Simulation summary

When monoclinic IrRuY₄ (space group No. 15) is calculated with r²SCAN, the conventional cell volume (Z = 4) is 603.4 Å³ and the volume per atom is 25.14 Å³.
We ran PET-OMat-S (machine-learned potential) on orthorhombic Ga₃BiN₄ (space group No. 25) and found that its conventional cell volume is 110.0 Å³ and its number of atoms in the cell is 8.
We ran GGA-PBEsol on monoclinic Al₄BaS₇ (space group No. 15) and found that its unit cell volume is 1186 Å³ and its number of formula units Z is 4.
When orthorhombic GaCuBaP₂ (space group No. 62) is calculated with r²SCAN, the unit cell volume (20 atoms) is 408.6 Å³ and the volume per atom is 20.43 Å³.
When cubic OsGe (space group No. 198) is calculated with r²SCAN, the unit cell volume is 117.9 Å³ and the number of atoms in the cell is 8.
When Sr7Ru2O12 (space group P21212) is calculated with r²SCAN, the unit-cell volume (Z = 2) is 630.8 Å³.
We ran GGA-PBEsol on SrLaCo2O5 (space group P4/mmm) (remark: doubtful) and found that its conventional cell volume is 107.5 Å³ and its number of formula units Z is 1.
When orthorhombic ordered SrS₀.₂₅Se₀.₇₅ (space group No. 65) is calculated with GGA-PBEsol, the unit cell volume is 464.2 Å³ and the number of atoms in the cell is 16.
When Co4GaGe3 (space group R3) is calculated with r²SCAN, the unit cell volume (hexagonal axes, 24 atoms) is 294.0 Å³.
When triclinic PbCs₂O₂ (space group No. 2) is calculated with PET-OMAD-S (machine-learned potential), the conventional cell volume (20 atoms) is 557.9 Å³ and the volume per atom is 27.90 Å³.
When CoPd3Se6 (space group R-3) is calculated with OFR2, the cell volume V (hexagonal axes, 30 atoms) is 573.1 Å³.
We ran r²SCAN on monoclinic Zn₄Pd₂Sr₃ (space group No. 12) and found that its cell volume (Z = 2) is 438.7 Å³.